First-principles data

| Crystal | Space group | Case | Functional | Phonon frequency at 50% of cumulative κ_lat (grain size 100 nm) [cm^-1] | Phonon frequency at 90% of cumulative κ_lat (grain size 100 nm) [cm^-1] |
|---|---|---|---|---|---|
| SrCaZnBi2 | Cmc21, No. 36 | at 600 K | r2SCAN+rVV10 | 38 | 145 |
| InSiS3 | P-31m, No. 162 | at 300 K | r2SCAN+rVV10 | 49 | 130 |
| Sc2P3N7 | P-421m, No. 113 | at 600 K | r²SCAN | 118 | 539 |
| wurtz-stannite Ag2MnSnS4 | - | at 300 K | r²SCAN | 33 | 129 |
| Rb2NaAl3F12 | P21/m, No. 11 | at 300 K | r²SCAN | 168 | 541 |
| AgZn2AlSe4 | I-42m | at 300 K | r²SCAN | 54 | 113 |
| Ba2OS | Pmn21, No. 31 | at 300 K | r2SCAN+rVV10 | 54 | 117 |
| half-Heusler ScNiBi | - | at 600 K | r²SCAN | 70 | 102 |
| benitoite-type BaTiSi3O9 | - | at 600 K | r²SCAN | 115 | 420 |
| ZnBe2Se3 | Cc, No. 9 | at 300 K | r²SCAN | 74 | 173 |
| Mg5CdO6 | C2/m, No. 12 | at 300 K | r²SCAN | 123 | 362 |
| lanthanum hydroxycarbonate (La(CO3)(OH)) | P212121, No. 19 | at 300 K | r²SCAN | 56 | 181 |
| BaLaGaO4 | P212121, No. 19 | at 600 K | r²SCAN | 48 | 214 |
| KGeH | P21/m, No. 11 | at 300 K | r2SCAN+rVV10 | 55 | 112 |
| Al2Se2S | Imm2, No. 44 | at 600 K | r2SCAN+rVV10 | 67 | 134 |